Computed values

| formula | symmetry | method | result |
|---|---|---|---|
| hexagonal Sc3NiRu2In3 | P-62m, #189 | r2SCAN | wavelength (dip in reflectance) 530 nm; reflectance (dip in reflectance) 50 % |
| tetragonal HfCu4Zn8 | I4/mmm, #139 | r2SCAN | states at Fermi level with spin-orbit coupling 0.33 per eV per atom; cohesive energy with spin-orbit coupling 2.72 eV/atom |